DFT results

DFT-PBEsol gives BeZn2S2Se [P3m1] (-1.5% biaxial strain in the (0001) plane) a frequency of the lowest Γ-point optical mode (negative values denote imaginary frequencies) of 55.10 cm^-1, a lattice thermal conductivity (κ_xx + κ_yy + κ_zz)/3 at room temperature of 13.93 W m⁻¹ K⁻¹, a lattice thermal conductivity perpendicular to the c axis at room temperature of 15.17 W m⁻¹ K⁻¹, a c-axis lattice thermal conductivity at room temperature of 11.44 W m⁻¹ K⁻¹ and a κ_l,avg (300 K, no isotope scattering) of 14.48 W m⁻¹ K⁻¹.

PBEsol, at 300 K with vibrations gives Nb3SnH [Ama2, orthorhombic] an atomic volume at room temperature with phonon contributions (PBEsol) of 15.21 Å^3/atom.

DFT-r2SCAN predicts that boric oxide [P3121, trigonal] has a calculated density of 3.24 g cm⁻³ and an E_coh per atom of 6.65 eV atom⁻¹. Experiment gives B2O3 (amorphous, vitreous) a density of 1.81 g/cm³. Experiment gives B2O3 (phase not stated) a cohesive energy of 3145.7 kJ/mol (298.15 K, enthalpy of atomisation at 298 K).

DFT-PBE predicts that a nitrogen-for-oxygen substitution (site 2 of 4) in Ag2InGaO4 [P-6m2, hexagonal] (12.5% N doping) has a lattice parameter a of 3.191 Å, a length of lattice vector c of 25.29 Å, a doped-site bond distance d_avg, averaged over the 4 nearest neighbours of 2.069 Å and a lattice volume change on a per-atom basis of 0.342 %.